Simulation summary

| Compound | Symmetry | Case | Theory | Remark | Electron effective mass m* [m_e] |
|---|---|---|---|---|---|
| tetragonal Al3B2As5 | I-4m2 | - | r2SCAN | - | 0.34 |
| MgHTe | C2/m | - | r2SCAN+rVV10 | - | 0.48 |
| tetragonal Hf2FePtSb2 | I-42d | +1.2% equibiaxial strain in (001) | r2SCAN+rVV10 | doubtful | 2.66 |
| monoclinic MnPuO4(OH)2 | Cm | - | r2SCAN | - | 1.40 |
| rhombohedral PdPbBr6 | R-3m | - | TASK | doubtful | 0.27 |
| ZrMoWO8 | Cm | +1.5% uniaxial strain along [010] | HSE06 | - | 0.85 |
| tetragonal ZrTaVO6 | P42nm | - | r2SCAN+U | - | 5.10 |
| β-aluminium titanate | - | - | r2SCAN | - | 2.58 |
| tetragonal Cs2InH5 | P4/mmm | uniaxially strained by +2% along [110] | HSE06 | - | 0.42 |
| Ac2UNpO8 | P-1 | - | r2SCAN | - | 30.00 |
| monoclinic Rb2ZnBiH | P21/m | - | r2SCAN+rVV10 | - | 0.21 |
| cubic Ra2MnZrO6 | Fm-3m | - | r2SCAN+U | - | 1.70 |
| monoclinic Na3Nd2PmTe6 | C2/m | - | r2SCAN+rVV10 | - | 0.44 |
| monoclinic NaOsBr5 | C2/c | - | r2SCAN+rVV10 | - | 7.90 |
| orthorhombic lead magnesium tungstate (Pb2MgWO6) | Pnma | - | r2SCAN | - | 2.20 |
| rhombohedral Cs3Dy3HfS8 | R-3m | - | r2SCAN+rVV10 | - | 0.55 |
| tetragonal KScCl2F2 | P4/mmm | - | r2SCAN | - | 2.40 |
| Sb2O3 | C2/m | - | r2SCAN+rVV10 | - | 0.46 |
| cubic Rb2LiYAt6 | Fm-3m | - | r2SCAN+rVV10 | - | 1.50 |
| rhombohedral CaAg6F8 | R-3 | - | r2SCAN | - | 0.54 |
| trigonal SiGe | P3m1 | - | r2SCAN | - | 0.27 |
| monoclinic PoBr | C2/m | - | r2SCAN+rVV10 | - | 0.25 |
| triclinic C8H7BrO2 | P-1 | under 4 GPa | GAM | - | 5.97 |
| Li2Ba2USe5 | C2/m | - | r2SCAN+rVV10 | - | 8.00 |